First-principles data

aluminum thiophosphate [No. 82] was studied in r2SCAN, where its Pugh ratio (K/G) equals 1.47, its longitudinal acoustic velocity equals 4.75 km/s, its shear-wave speed c<sub>s</sub> equals 2.84 km/s, its Debye velocity equals 3.14 km/s, its Debye temperature (Θ<sub>D</sub>) equals 330 K and its κ<sub>L</sub>,min equals 0.72 W/m-K.
Within r2SCAN, BaCaLa2Co [P4/mmm] is found to have a Drude plasma energy ħΩ_p of 2.00 eV, an rms Fermi velocity ⟨v_F²⟩^(1/2) of 2.45 ×10⁵ m/s, a ρ·λ of 32.5 ×10⁻¹⁶ Ω m², an ω<sub>p</sub>,min of 1.87 eV, a maximum plasma energy ħω_p of 2.23 eV and a resistivity × MFP along the best axis of 27.1 ×10⁻¹⁶ Ω m².